| Compound | Space group | System | Functional | Remark | Result |
|---|---|---|---|---|---|
| Lu2Pt2O7 | Fd-3m | - | HSE06+BSE | doubtful | E_b^exc of the direct-exciton ground state 0.986 eV |
| FrCo5Se8 | C2/m | - | r2SCAN | - | magnetic moment 0.0 Bohr magnetons per atom |
| Nb3Cr3C | Fd-3m | - | r2SCAN with spin–orbit coupling | The undoped crystal's own electrons and holes change the coefficient by 10 μV/K or more up to 10²¹ per cm³ at 300 K, up to 10²¹ at 600 K and up to 10²¹ at 900 K, and the second set's often at heavier doping and lower temperature too. Those values, of which some even have their sign reversed, hang on the overlap, and on giving electrons and holes the same relaxation time. r2SCAN can close a real gap. HSE06 gives these bands no gap | intrinsic Seebeck coefficient at 300 K with DOS scattering -14 μV K⁻¹; intrinsic Seebeck coefficient at 600 K with DOS scattering -10 μV K⁻¹; intrinsic Seebeck coefficient at 900 K with DOS scattering -9 μV K⁻¹ |
| Mg3BeSeTeS2 | No. 8 | -0.8% uniaxial strain along [010] | HSE06 | - | theoretical smallest valence-to-conduction band gap at the same k-point 3.385 eV |
| Zr4AsN2S | No. 187 | - | r2SCAN | - | single-crystal elastic constant C11 278 GPa; single-crystal elastic constant C12 112 GPa; single-crystal elastic constant C13 129 GPa; single-crystal elastic constant C33 316 GPa; single-crystal elastic constant C44 135 GPa |
| CsRbK4I6 | C2/m | - | r2SCAN | - | theoretical energy band gap 4.5 eV |
| orthorhombic YGe(001) on top of cubic KCl(100) | - | - | r2SCAN+rVV10 | - | shortest nearest-neighbor distance across the interface 2.79 Å; interface dipole 1.80 eV |
| Li2La3Al9 | Immm | - | r2SCAN, from the Fermi surface | - | average plasma frequency ω_p 2.94 eV |
| nickel gallium vanadium oxide NiGa2VO6 | No. 15 | - | r2SCAN+U shifted to the HSE06 gap | - | refractive index at 589 nm in a direction 17° from the a axis 2.00; refractive index along the b axis at 589 nm 2.02; n (λ = 589 nm, E at 26° to c) 2.28 |
| MoSeI | F-43m | - | r2SCAN with spin–orbit coupling | - | valence-band spin-orbit splitting Δ_SO 0.027 eV; valence-band spin splitting Δ_v 5 meV; magnitude of the conduction-band spin splitting 0.00 meV |
| gallium titanium fluoride Ga2TiF6 | No. 164 | - | r2SCAN+U+rVV10 | - | effective mass of conduction electrons within the a–b plane 16 mₑ; electron effective mass along c 20 mₑ |
| HfSi3C4 | R3m | - | OFR2 | - | hole effective mass (harmonic mean over directions) 0.647 mₑ |